DFT results

r²SCAN predicts that the interface between VZn3 and AlGaAs2(110) has a γ_int of 0.98 J m⁻².
r²SCAN gives YGe on Ge(001) a γ_int of 0.641 J m⁻².
r²SCAN gives the interface between Rh and ZnTe(110) a γ_int of 0.923 J m⁻².
r²SCAN predicts that the interface between Mo and GaAs(001) has a γ_int of 1.47 J m⁻².